Calculated properties

SrAuSn3 in I4mm
functional: SCAN+rVV10
average DOS within approximately ±0.2 eV of the Fermi level: 0.264 states/eV per atom

Sc3Fe2Sn4 in C2/m
functional: DFT (r2SCAN)
formation energy: -0.4 eV/atom